Simulation summary

With r²SCAN, we obtain for Y3Pt2Si2 [Cmcm] an absorption of a small sphere in water (400 to 700 nm) of 19 μm²/μm³ and an absorption of a small sphere in water (700 to 1350 nm) of 5.8 μm²/μm³.
Calculations on Sr2PdAu7 intermetallic [P-4m2] with r²SCAN yield a quadrupole coupling size (Pd) of 86.4 MHz and a highest NQR line (Pd) of 25.9 MHz.
Calculations on a neutral O vacancy in Ca2HfTiO6 [R3] with r2SCAN+U yield a change of the net moment by a vacancy of 0.00 μB.
Calculations on holes in Rb2BeF4 [Pnma] with r2SCAN with spin–orbit coupling (remark: The holes are so heavy that they may hop rather than move in bands, which the calculation assumes) yield a highest power factor over relaxation time (300 K) of 5.3 ×10¹⁰ W/(m K² s), a highest power factor over relaxation time (600 K) of 4.4 ×10¹⁰ W/(m K² s) and a highest power factor over relaxation time (900 K) of 3.8 ×10¹⁰ W/(m K² s).
With r²SCAN, we obtain for Mg6Ni7Al16 intermetallic [Fm-3m] an absorption of a small sphere in water (400 to 700 nm) of 13 μm²/μm³ and an absorption of a small sphere in water (700 to 1350 nm) of 3.2 μm²/μm³.
With r2SCAN+rVV10, we obtain for Ba8As3PCl4 [R-3m] an electron mass (in the ab plane) of 0.49 m_e and an electron mass (along c) of 0.46 m_e.
With r2SCAN+rVV10, we obtain for Y4BiSb2As [P2/m] a states at the Fermi level per eV per atom of its element (As 4p) of 0.060.
With r²SCAN, we obtain for Sc6Pd5Au [Cmmm] an interband ε2 (0.5 eV) of 9.2, an interband ε2 (0.75 eV) of 6.5, an interband ε2 (1 eV) of 13, an interband ε2 (1.25 eV) of 8.0, an interband ε2 (1.5 eV) of 6.5 and an interband ε2 (2 eV) of 4.7.